Computed values

Within r2SCAN+rVV10, AlIn2AgAs2Te2 [P-4m2, #115] is found to have a magnetic moment of 0.00 μB/formula unit.

Cu2NiPt [Cm, #8] was studied in DFT-r2SCAN (remark: doubtful; another spin order may be lower), where its magnetic moment per formula unit equals 0.65 μB.

Within r2SCAN+SOC, Ru2CoSb [Fm-3m, #225] (remark: another spin order may be lower) is found to have a total magnetic moment per formula unit of 2.28 μB.

NiLuO3 perovskite [P21/c, #14] was studied in r2SCAN+U, where its net magnetic moment equals 1.0 μB per formula unit.

SnCrV6 [Pm-3, #200] was studied in DFT-r2SCAN, where its net magnetic moment equals 0.09 μB per formula unit.

Ge2Te3 [C2/c, #15] was studied in r2SCAN+rVV10, where its total spin moment per formula unit equals 0.00 μB.

Mn3Pt [Pm-3m, #221] was studied in PW91 (remark: not the ground state), where its total magnetic moment equals 2.38 μB/formula unit.

Within optB88-vdW, SnAlCo4Mn2 [R-3m, #166] is found to have a magnetic moment per formula unit of 9.04 μB.

SnTa3 [Fm-3m, #225] was studied in DFT-r2SCAN, where its magnetic moment per formula unit equals 0.00 μB.

Mo4Ag12O17 [P2/m, #10] was studied in DFT-r2SCAN, where its total spin moment equals 0.00 μB/formula unit.

Within rev-vdW-DF2, Cr2NbSe6 [C2/m, #12] is found to have a total spin moment of 4.93 μB/formula unit.

Within DFT-r2SCAN, Pt2KSe3 [R-3m, #166] is found to have a total magnetic moment of 0.00 μB/formula unit.

La2Y2CBi2 [I4/mmm, #139] was studied in r2SCAN+rVV10, where its magnetic moment equals 1.13 μB per formula unit.

Cr4GaAl [P4/mmm] was studied in DFT-r2SCAN, where its net magnetic moment equals 0.08 μB/formula unit.

Within DFT-PBE, CrTaSe4 [Cmmm] (remark: another spin order may be lower) is found to have a total spin moment of 2.80 μB per formula unit.

Within DFT-r2SCAN, Au6AgBa2 [C2/m, #12] is found to have a net magnetic moment of 0.00 μB per formula unit.

VCo4NiS8 [R3m, #160] was studied in DFT-r2SCAN, where its magnetic moment per formula unit equals 0.00 μB.

Within DFT-r2SCAN, V2SnO6 [P42/mnm, #136] is found to have a net magnetic moment of 2.00 μB per formula unit.

CoMnSb2 [P-3m1, #164] was studied in DFT-r2SCAN, where its total spin moment equals 4.37 μB per formula unit.

EuCuAs [P4/nmm] was studied in DFT-r2SCAN (remark: another spin order may be lower), where its total magnetic moment per formula unit equals 7.00 μB.

Within DFT (LDA), Fe3Mn3Si2 [P-6m2, #187] (remark: another spin order may be lower) is found to have a total spin moment per formula unit of 5.64 μB.

LuLiGe2O6 [P312, #149] was studied in DFT-r2SCAN, where its net moment equals 0.00 μB/formula unit.

Within DFT-r2SCAN, PdBi [Cmc21] is found to have a magnetic moment per formula unit of 0.00 μB.

RhMgSi [Pnma, #62] was studied in DFT-r2SCAN, where its magnetic moment equals 0.00 μB per formula unit.

Within DFT-r2SCAN, Y8CuSc7O32 [Cm, #8] is found to have a total spin moment per formula unit of 0.00 μB.

As6O5Cl8 [P1, #1] was studied in DFT-r2SCAN, where its magnetic moment equals 0.00 μB per formula unit.

Sn3Pt3Sc2 [P63/mcm, #193] was studied in DFT-PBE, where its total magnetic moment per formula unit equals 0.00 μ_B.

cubic Laves phase Ni2La was studied in r2SCAN+rVV10, where its total magnetic moment per formula unit equals 0.00 μB.

Within DFT-r2SCAN, PtNi [R-3m, #166] is found to have a total magnetic moment of 1.1 μB/formula unit.

Within DFT-r2SCAN, BaAlO4 [P-3m1, #164] (remark: the magnetic order is undecided) is found to have a net moment per formula unit of 1.00 μB.

Within DFT (LDA), TaTiO4 [I-4m2, #119] is found to have a total spin moment per formula unit of 0.72 μB.

In3MgAs3Te [C2/m, #12] was studied in r2SCAN+rVV10 (remark: the magnetic order is undecided), where its net moment per formula unit equals 0.18 μB.